According to r²SCAN with HSE06 band edges, P on N's site in Ca(N3)2 (Fddd) (site 16g at 0.12 0.12 0.5, in equilibrium with the phases into which the crystal would decompose) has a defect formation energy at mid-gap of 4.94 eV.
According to hybrid DFT (HSE06), Zn substituting for Li in Li2Ba2ZrS5 (C2/m) (1 in 6) has a calculated largest spacing between adjacent energy levels near the Fermi level of 1.855 eV and a calculated ε(lowest unoccupied) − ε(highest occupied) of 0.000 eV.
At the DFT (r2SCAN) level, Al3PdHf3Ge2 (P-62m, hexagonal) shows an average interband ε₂ between 800 and 2500 nm of 37.
At the DFT (r2SCAN) level, beta-K2CO3 (C2/c, monoclinic) shows an electron effective mass at 17° from the normal to the ab plane of 0.52 m_e, an electron effective mass me* at 17° from a of 0.64 m_e and an electron mass parallel to the b-axis of 0.65 m_e.
At the DFT (r2SCAN) level, GaZn5Ag4 (P4/mmm, tetragonal) shows a g(EF) of 0.28 per eV per atom.
According to r²SCAN+rVV10, CuBa2TeS5 (Cmc2_1, orthorhombic) has a conduction-band density-of-states effective mass of 2.0 m_e, a CB effective density of states at 300 K of 7e+19 per cm³, a separation between the lowest conduction band and the next one of the same spin of 0.13 eV, a hole effective mass of 0.85 m_e, a hole density-of-states effective mass of 2.2 m_e and a valence-band effective DOS at 300 K of 8.1e+19 per cm³.
At the SCAN+rVV10 level, Cu2Ba2PAs (P-6m2, hexagonal) shows a calculated energy gap of 0.00 eV.
According to optPBE-vdW, the (110) surface of V3PdCu (I4mm) (6.4 Å film) (remark: doubtful: it includes the strain energy of another functional's geometry) has a surface formation energy of 2.15 J/m2.